GaSe (space group P-6m2), (0001) face, outermost layer Se, subsurface Ga / r2SCAN+rVV10 / γ_avg 0.13 J/m2 / cleavage energy per unit area 16.0 meV/Å² / half the trace of the mean surface stress tensor (tensile positive) 0.1 N/m
Mn2S4Zn (space group Fd-3m), (110) face, outermost layer S, subsurface Mn and, on the other side, outermost layer ZnMnS2, subsurface S / r²SCAN / γ_avg 0.66 J/m2 / half the trace of the mean surface stress tensor (tensile positive) 0.2 N/m
Al4O8Si (space group C2/m), (001) face, outermost layer O, subsurface Al and, on the other side, outermost layer O, subsurface Si / r²SCAN / γ_avg 1.18 J/m2 / half the trace of the mean surface stress tensor (tensile positive) 1.1 N/m
CdMgO4Zn2 (space group I-42m), (110) face, outermost layer MgCdO2, subsurface O and, on the other side, outermost layer O, subsurface 2 Zn / r²SCAN / γ_avg 1.16 J/m2 / half the trace of the mean surface stress tensor (tensile positive) -0.6 N/m
Ca3Mn2O12Si3 (space group I4_1/a), (001) face, outermost layer half a layer of CaSi, subsurface O / r2SCAN+U / γ_avg 1.43 J/m2 / energy of occupied surface states above the valence band maximum 0.33 eV / unoccupied surface-state depth (Ec − Ess) 0.55 eV / half the trace of the mean surface stress tensor (tensile positive) 1.6 N/m
GeV5 (space group Cmmm), (001) face, outermost layer V2Ge, subsurface 3 V and, on the other side, outermost layer 3 V, subsurface V2Ge / r²SCAN / γ_avg 2.22 J/m2 / half the trace of the mean surface stress tensor (tensile positive) 2.3 N/m
Mo3W (space group Fm-3m), (100) face, outermost layer 2 Mo, subsurface WMo and, on the other side, outermost layer WMo, subsurface 2 Mo / r²SCAN / γ_avg 3.74 J/m2 / half the trace of the mean surface stress tensor (tensile positive) 2.5 N/m
F11FeNaZr2 (space group C2/m), (11-1) face, outermost layer FeF2, subsurface F and, on the other side, outermost layer F, subsurface F and Zr / r2SCAN+U / γ_avg 0.58 J/m2 / energy of occupied surface states above the valence band maximum 0.14 eV / half the trace of the mean surface stress tensor (tensile positive) 0.3 N/m
Ga5PtU (space group P4/mmm), (001) face, outermost layer UGa, subsurface 2 Ga and, on the other side, outermost layer 2 Ga, subsurface Pt / r²SCAN / γ_avg 1.23 J/m2 / half the trace of the mean surface stress tensor (tensile positive) 0.7 N/m
InS (space group R3m), (0001) face, outermost layer S, subsurface In / r2SCAN+rVV10 / γ_avg 0.13 J/m2 / cleavage energy per unit area 16.4 meV/Å² / half the trace of the mean surface stress tensor (tensile positive) 0.1 N/m
AgCuPSe4 (space group I-4), (001) surface, ending in P over 2 Se and, on the other side, ending in 2 Se over AgCu / r2SCAN+rVV10 / γ_avg 0.46 J/m2 / half the trace of the mean surface stress tensor (tensile positive) 0.7 N/m
defect chalcopyrite CdGa2Te4 (space group I-4), (001) face, outermost layer half a layer of Ga, subsurface 2 Te / r2SCAN+rVV10 / γ_avg 0.63 J/m2 / energy of occupied surface states above the valence band maximum 0.22 eV / unoccupied surface-state depth (Ec − Ess) 0.56 eV / half the trace of the mean surface stress tensor (tensile positive) 0.8 N/m
ClInS4Sb2 (space group C2/m), (20-1) face, outermost layer Cl (out of Sb2Cl), subsurface In and, on the other side, outermost layer S, subsurface S, 2 Sb (out of Sb2Cl) and 2 S / r2SCAN+rVV10 / γ_avg 0.35 J/m2 / half the trace of the mean surface stress tensor (tensile positive) 0.4 N/m
Zn4O3S (space group I-42m), (001) surface, ending in half a plane of Zn over 2 O and, on the other side, ending in half a plane of Zn over OS / r²SCAN / γ_avg 1.27 J/m2 / half the trace of the mean surface stress tensor (tensile positive) -0.5 N/m
NdSnZn (space group P6_3/mmc), (0001) face, outermost layer Nd, subsurface Zn and, on the other side, outermost layer Zn, subsurface Sn / r²SCAN / γ_avg 1.32 J/m2 / half the trace of the mean surface stress tensor (tensile positive) -0.1 N/m
NaAu2 (space group Fd-3m), (110) surface, ending in Au over NaAu and, on the other side, ending in NaAu over Au / r²SCAN / γ_avg 0.86 J/m2 / half the trace of the mean surface stress tensor (tensile positive) 0.5 N/m
Heusler Ru2SnTi, (111) face, outermost layer Sn, subsurface Ru and, on the other side, outermost layer Ru, subsurface Ti / r²SCAN / γ_avg 2.83 J/m2 / half the trace of the mean surface stress tensor (tensile positive) 3.3 N/m
As4Ga2SiZn (space group I-42m), (101) face, outermost layer half a layer of Zn, subsurface As / r²SCAN / γ_avg 0.94 J/m2 / energy of occupied surface states above the valence band maximum 0.49 eV / half the trace of the mean surface stress tensor (tensile positive) 0.2 N/m
MnS4Yb2 (space group Fd-3m), (110) face, outermost layer YbMnS2, subsurface YbS2 and, on the other side, outermost layer YbS2, subsurface YbMnS2 / r²SCAN / γ_avg 0.68 J/m2 / half the trace of the mean surface stress tensor (tensile positive) 0.1 N/m
S7Tb5 (space group C2/m), (001) face, outermost layer S, subsurface Tb / r²SCAN / γ_avg 0.67 J/m2 / half the trace of the mean surface stress tensor (tensile positive) -0.8 N/m
CaO8V4 (space group Cm), (001) face, outermost layer half a layer of O, subsurface V, O, O and O and, on the other side, outermost layer half a layer of O, subsurface O and Ca / r²SCAN / γ_avg 1.15 J/m2 / half the trace of the mean surface stress tensor (tensile positive) 0.3 N/m
La6Mg23Sb (space group Fm-3m), (100) face, outermost layer 4 Mg, subsurface 4 Mg and La and, on the other side, outermost layer La4Mg3Sb, subsurface 4 Mg / r²SCAN / γ_avg 0.85 J/m2 / half the trace of the mean surface stress tensor (tensile positive) 0.6 N/m
Ba6O8Zr (space group Fm-3m), (100) face, outermost layer O, subsurface Ba4O2 and, on the other side, outermost layer Ba2ZrO4, subsurface O / r²SCAN / γ_avg 0.43 J/m2 / energy of occupied surface states above the valence band maximum 0.40 eV / half the trace of the mean surface stress tensor (tensile positive) 0.9 N/m
BaF6MnZn (space group P312), (10-11) face, outermost layer F, subsurface F and Zn and, on the other side, outermost layer F, subsurface F and Mn / r2SCAN+U / γ_avg 0.44 J/m2 / energy of occupied surface states above the valence band maximum 0.33 eV / half the trace of the mean surface stress tensor (tensile positive) 0.6 N/m
Mn7O12Sr (space group Im-3), (100) face, outermost layer 3 O (out of 4 O), subsurface 4 Mn and, on the other side, outermost layer O (out of 4 O), subsurface SrMn3O4, 4 O and 4 Mn / r²SCAN / γ_avg 1.53 J/m2 / half the trace of the mean surface stress tensor (tensile positive) 1.7 N/m
Nb4O6Sr (space group P4/mmm), (001) face, outermost layer Sr, subsurface O and, on the other side, outermost layer 2 O, subsurface Nb / r²SCAN / γ_avg 1.06 J/m2 / half the trace of the mean surface stress tensor (tensile positive) 0.7 N/m
BaCu2SnS4 (space group P3121), (10-10) surface, ending in S over CuS and, on the other side, ending in S over Sn, S and Cu / r²SCAN / γ_avg 0.56 J/m2 / unoccupied surface-state depth (Ec − Ess) 0.63 eV / half the trace of the mean surface stress tensor (tensile positive) 0.1 N/m
YPdSi (space group Pmmn), (010) surface, ending in Pd over Si and, on the other side, ending in 2 Y over Pd / r²SCAN / γ_avg 1.69 J/m2 / half the trace of the mean surface stress tensor (tensile positive) 1.7 N/m
GdMg2 (space group Fd-3m), (111) face, outermost layer half a layer of Gd, subsurface Mg and, on the other side, outermost layer half a layer of Gd, subsurface 3 Mg / r²SCAN / γ_avg 1.04 J/m2 / half the trace of the mean surface stress tensor (tensile positive) 0.3 N/m
Hf6PtAl2 (space group P-62m), (11-20) surface, ending in 2 Hf over PtAl2 and, on the other side, ending in Hf over 2 Hf / r²SCAN / γ_avg 2.12 J/m2 / half the trace of the mean surface stress tensor (tensile positive) 1.1 N/m
Cr4La3O12Sr (space group Cm), (11-1) face, outermost layer La2O4, subsurface 2 Cr and, on the other side, outermost layer 2 O, subsurface 2 Cr, 2 O and SrLa / r²SCAN / γ_avg 1.76 J/m2 / half the trace of the mean surface stress tensor (tensile positive) -0.7 N/m
InNZr2 (space group R-3m), (10-11) face, outermost layer In, subsurface Zr and, on the other side, outermost layer Zr, subsurface N / r²SCAN / γ_avg 1.74 J/m2 / half the trace of the mean surface stress tensor (tensile positive) 1.5 N/m